ZrNi5 in Cmmm, +1.6% uniaxial strain along [010]; HSE; lowest optical phonon frequency at Γ (imaginary shown as negative) 135.0 cm-1
Pd3In in Pm-3m, cubic, (111) in-plane biaxial strain of -0.75%; HSE; lowest optical phonon frequency at Γ (imaginary shown as negative) 118.5 cm-1
Sc3ZrCu2 in P4/mmm, tetragonal; GGA-PBEsol; lowest optical phonon frequency at Γ (imaginary shown as negative) 93.55 cm-1
WRu2Zn in Fm-3m, cubic, under 2.5 GPa pressure; r²SCAN; lowest optical phonon frequency at Γ (imaginary shown as negative) 143.8 cm-1
Rb2Sc2F4Br3Cl in I4mm, tetragonal, (001) in-plane biaxial strain of -1.5%; GGA-PBEsol; lowest optical phonon frequency at Γ (imaginary shown as negative) -41.52 cm-1; average electronic part of the relative permittivity 3.015; n_avg (long-wavelength limit, mean over directions) 1.736; birefringence Δn (n_e − n_o) 0.191
MgZnS2 in Pna21, orthorhombic, (001) in-plane biaxial strain of -0.5%; r²SCAN; lowest optical phonon frequency at Γ (imaginary shown as negative) 75.16 cm-1; average electronic part of the relative permittivity 4.490; n_avg (long-wavelength limit, mean over directions) 2.119
Ta4WMoPt2 in Amm2, orthorhombic; PET-OMAD-S (machine-learned potential); lowest optical phonon frequency at Γ (imaginary shown as negative) 78.58 cm-1
Sn3S2Se4 in P3m1, trigonal, uniaxially strained by +0.5% along [0001]; r2SCAN+D3(BJ); lowest optical phonon frequency at Γ (imaginary shown as negative) 18.95 cm-1
EuPdGe3 in I4mm, on the lattice of EuNiGe3; r²SCAN; lowest optical phonon frequency at Γ (imaginary shown as negative) 94.74 cm-1
Hf2TaInC in P4/mmm, tetragonal; HSE; lowest optical phonon frequency at Γ (imaginary shown as negative) 66.54 cm-1
Na2HgSiS2Se2 in C2, monoclinic; r²SCAN; lowest optical phonon frequency at Γ (imaginary shown as negative) 42.15 cm-1; average electronic part of the relative permittivity 5.542; n_avg (long-wavelength limit, mean over directions) 2.354
Sr2CdO3 in I4/mmm, tetragonal; MACE-MPA-0 (machine-learned potential); lowest optical phonon frequency at Γ (imaginary shown as negative) 50.75 cm-1